DFT results

TiMn8Ir5 (space group Cmmm); r2SCAN meta-GGA; shear modulus 101 GPa; tensile modulus 253 GPa
Zr2ZnAs (space group Amm2); r2SCAN meta-GGA; shear modulus 68.8 GPa; tensile modulus 175 GPa; Poisson's coefficient ν 0.27; crystal density 7.20 g cm⁻³; bulk modulus 129 GPa; universal elastic anisotropy (AU) 0.90
Ruddlesden–Popper Sr4Ru3O10 (space group Cmce); r2SCAN meta-GGA; shear modulus 67 GPa
Mn2FeNi9 (space group P-3m1); r2SCAN meta-GGA; shear modulus 105 GPa; tensile modulus 267 GPa
TaMo5 (space group Cmmm); r2SCAN meta-GGA; shear modulus 121 GPa; tensile modulus 314 GPa; Poisson's coefficient ν 0.30; crystal density 11.4 g cm⁻³; bulk modulus 262 GPa; universal elastic anisotropy (AU) 0.27
Ba3ScSb3 (space group P21/c); r²SCAN+rVV10; shear modulus 15 GPa; tensile modulus 38 GPa
La5GaAl2 (space group I4/mcm); r2SCAN meta-GGA; shear modulus 21.6 GPa; tensile modulus 55.4 GPa; Poisson's coefficient ν 0.28; crystal density 5.64 g cm⁻³; bulk modulus 41.7 GPa; universal elastic anisotropy (AU) 0.56
K5As4 (space group P1); r²SCAN+rVV10; shear modulus 7 GPa; tensile modulus 17 GPa
Ir7Pt9BeSi7 (space group R3m); r2SCAN meta-GGA; shear modulus 87 GPa; tensile modulus 233 GPa
Th2SiCl2 (space group P-3m1); r²SCAN+D4; shear modulus 17 GPa; tensile modulus 44 GPa
CaSb2O4 (space group P42/mbc); r2SCAN meta-GGA; shear modulus 14.6 GPa; tensile modulus 39.0 GPa; Poisson's coefficient ν 0.34; crystal density 4.40 g cm⁻³; bulk modulus 39.8 GPa; universal elastic anisotropy (AU) 18
BaTbAgTe3 (space group Cmcm); r²SCAN+rVV10; shear modulus 20.7 GPa; tensile modulus 53.2 GPa; Poisson's coefficient ν 0.28; crystal density 6.79 g cm⁻³; bulk modulus 40.5 GPa; universal elastic anisotropy (AU) 1.1
Zr2Co3Ga4 (space group Fmmm); r2SCAN meta-GGA; shear modulus 60.1 GPa; tensile modulus 156 GPa; Poisson's coefficient ν 0.30; crystal density 7.95 g cm⁻³; bulk modulus 129 GPa; universal elastic anisotropy (AU) 2.9
K5ReO6 (space group C2/m); r2SCAN meta-GGA; shear modulus 25.0 GPa; tensile modulus 63.1 GPa; Poisson's coefficient ν 0.26; crystal density 4.00 g cm⁻³; bulk modulus 43.8 GPa; universal elastic anisotropy (AU) 1.1
Fr3OI (space group Pm-3m); r2SCAN meta-GGA; shear modulus 9 GPa; tensile modulus 23 GPa
K4GeO3(NH2)2 (space group P21/c); r2SCAN meta-GGA; shear modulus 12.3 GPa; tensile modulus 31.9 GPa; Poisson's coefficient ν 0.30; crystal density 2.51 g cm⁻³; bulk modulus 26.5 GPa; universal elastic anisotropy (AU) 0.50
Ni5Rh3 (space group I-4m2); r2SCAN meta-GGA; shear modulus 105 GPa; tensile modulus 274 GPa; Poisson's coefficient ν 0.30; crystal density 10.4 g cm⁻³; bulk modulus 227 GPa; universal elastic anisotropy (AU) 0.82
Tl2MnF6 (space group Fm-3m); r²SCAN+U; shear modulus 6.6 GPa; tensile modulus 18.2 GPa; Poisson's coefficient ν 0.38; crystal density 6.28 g cm⁻³; bulk modulus 24.4 GPa; universal elastic anisotropy (AU) 0.00
CaAl2P2 (space group P63/mmc); r²SCAN+rVV10; shear modulus 52 GPa; tensile modulus 127 GPa
TaPd4In (space group C2/m); r2SCAN meta-GGA; shear modulus 33.2 GPa; tensile modulus 92.6 GPa; Poisson's coefficient ν 0.39; crystal density 12.4 g cm⁻³; bulk modulus 117 GPa; universal elastic anisotropy (AU) 19
BaIr2Ge2 (space group I4/mmm); r2SCAN meta-GGA; shear modulus 50.1 GPa; tensile modulus 124 GPa; Poisson's coefficient ν 0.23; crystal density 10.4 g cm⁻³; bulk modulus 66.4 GPa; universal elastic anisotropy (AU) 1.4
Sc4InN3 (space group P63/mmc); r2SCAN meta-GGA; shear modulus 105 GPa; tensile modulus 252 GPa; Poisson's coefficient ν 0.21; crystal density 4.93 g cm⁻³; bulk modulus 143 GPa; universal elastic anisotropy (AU) 0.07
NaInNb(PO4)3 (space group R-3); r2SCAN meta-GGA; shear modulus 47 GPa; tensile modulus 115 GPa
Sc4BiS2 (space group Pnma); DFT-LDA; shear modulus 47 GPa; tensile modulus 121 GPa
Ti2Cu2Be15 (space group R-3m); r2SCAN meta-GGA; shear modulus 132 GPa; tensile modulus 299 GPa
alpha-SeO2; r²SCAN+rVV10; shear modulus 14.6 GPa; tensile modulus 38.0 GPa; Poisson's coefficient ν 0.30; crystal density 4.24 g cm⁻³; bulk modulus 28.6 GPa; universal elastic anisotropy (AU) 4.0 [observed: density = 4.162 g/cm³ (selenolite)]
Ag2GeP2 (space group I-42d); r2SCAN meta-GGA; shear modulus 36.6 GPa; tensile modulus 96.0 GPa; Poisson's coefficient ν 0.31; crystal density 6.05 g cm⁻³; bulk modulus 85.3 GPa; universal elastic anisotropy (AU) 0.35
RbNd2CuS4 (space group Cmcm); r2SCAN meta-GGA; shear modulus 30.1 GPa; tensile modulus 75.8 GPa; Poisson's coefficient ν 0.26; crystal density 4.64 g cm⁻³; bulk modulus 52.8 GPa; universal elastic anisotropy (AU) 0.30
V(C4O4)F·2H2O (space group P21/c); r²SCAN+U+rVV10; shear modulus 21.8 GPa; tensile modulus 54.4 GPa; Poisson's coefficient ν 0.25; crystal density 2.28 g cm⁻³; bulk modulus 22.9 GPa; universal elastic anisotropy (AU) 7.6
Mn3Co2 (space group R-3m); r2SCAN meta-GGA; shear modulus 79.0 GPa; tensile modulus 195 GPa; Poisson's coefficient ν 0.24; crystal density 7.61 g cm⁻³; bulk modulus 123 GPa; universal elastic anisotropy (AU) 1.7
SrSn2Bi2As4 (space group P-3m1); DFT (PBEsol); shear modulus 30 GPa; tensile modulus 74 GPa
LaY2AlC (space group P4/mmm); r2SCAN meta-GGA; shear modulus 54.0 GPa; tensile modulus 129 GPa; Poisson's coefficient ν 0.20; crystal density 4.70 g cm⁻³; bulk modulus 70.3 GPa; universal elastic anisotropy (AU) 0.10